| crystal | space group | method | spectral reflectance R(λ) at 450 nm [%] | spectral reflectance R(λ) at 550 nm [%] | spectral reflectance R(λ) at 633 nm [%] | spectral reflectance R(λ) at 650 nm [%] |
|---|---|---|---|---|---|---|
| Rh₆AuZn₅ | Immm, #71 | DFT (r2SCAN) | 55 | 55 | 56 | 56 |
| SrCu4Si | Cmmm | DFT (r2SCAN) | 46 | 58 | 64 | 67 |
| La2PdSi | P21/m | DFT (r2SCAN) | 45 | 48 | 50 | 50 |
| PdRhTe₄ | P2/m, #10 | r2SCAN+rVV10 | 62 | 64 | 64 | 63 |
| La₃Bi | Pm3̄m, #221 | r2SCAN+rVV10 | 42 | 56 | 67 | 67 |
| ordered Hf₀.₅Zr₀.₅ | Pmma, #51 | DFT (r2SCAN) | 59 | 61 | 58 | 57 |
| HfRhAu₂ | P4/nmm, #129 | DFT (r2SCAN) | 52 | 48 | 45 | 45 |
| WCo₂B₄ | Immm, #71 | DFT (r2SCAN) | 49 | 56 | 58 | 59 |
| Cu₆Au | R3̄m, #166 | DFT (r2SCAN) | 61 | 69 | 75 | 78 |
| Hf4Ni2Ga5 | P2/m | DFT (r2SCAN) | 52 | 52 | 52 | 53 |
| Ga5Al3 | C2/m | DFT (r2SCAN) | 94 | 94 | 94 | 94 |
| La₂Ru₃Al | P6₃/mmc, #194 | DFT (r2SCAN) | 57 | 63 | 61 | 61 |
| LaPdP | I4₁md, #109 | DFT (r2SCAN) | 40 | 45 | 42 | 41 |
| U2Co2In | P4/mbm | DFT (r2SCAN) | 54 | 58 | 59 | 59 |
| CaMg2Zn | Cmcm | DFT (r2SCAN) | 64 | 69 | 75 | 76 |
| Nb₆SnSb | Pm3̄, #200 | DFT (r2SCAN) | 54 | 55 | 56 | 57 |
| CaPt₅As | R3̄, #148 | DFT (r2SCAN) | 55 | 59 | 59 | 59 |
| LaTaNbGe₂ | I4̄m2, #119 | DFT (r2SCAN) | 47 | 51 | 53 | 54 |
| LaCuAuSn₂ | P4/nmm, #129 | DFT (r2SCAN) | 56 | 56 | 57 | 58 |
| MgIn5Se8 | F-43m | r2SCAN+rVV10 | 28 | 23 | 20 | 19 |
| BaNiAl₉ | P6₃/mmc, #194 | DFT (r2SCAN) | 71 | 69 | 66 | 67 |
| Ti3Sn | I4/mmm | DFT (r2SCAN) | 51 | 54 | 56 | 56 |
| Ba₂CuZn₃ | Fmmm, #69 | DFT (r2SCAN) | 55 | 70 | 70 | 70 |
| G-phase Ti₆Ni₁₆Ge₇ | - | DFT (r2SCAN) | 53 | 53 | 58 | 59 |
| VFeRuGe | F-43m | DFT (r2SCAN) | 55 | 53 | 56 | 57 |
| Y₂Ru₂In | P4/mbm, #127 | DFT (r2SCAN) | 56 | 57 | 58 | 59 |
| La₃Ni₇Al₂ | R3̄m, #166 | DFT (r2SCAN) | 54 | 55 | 58 | 58 |
| La₂PdPt₃Sb₄ | P4̄m2, #115 | DFT (r2SCAN) | 47 | 52 | 49 | 48 |
| La₄GeAsI₂ | P2/m, #10 | r2SCAN+rVV10 | 29 | 25 | 21 | 21 |
| Zr₆C₃O₂ | C2/m, #12 | DFT (r2SCAN) | 45 | 52 | 57 | 57 |
| LaY₃Ni₈ | R3m, #160 | DFT (r2SCAN) | 55 | 60 | 58 | 58 |
| Y4MgAuZn2 | R-3m | DFT (r2SCAN) | 52 | 51 | 49 | 49 |